{"compound": "MgBeAl4Si2N8", "space_group": "Pm", "method": "r²SCAN", "unit cell volume (Z = 1) [Å³]": 159.0}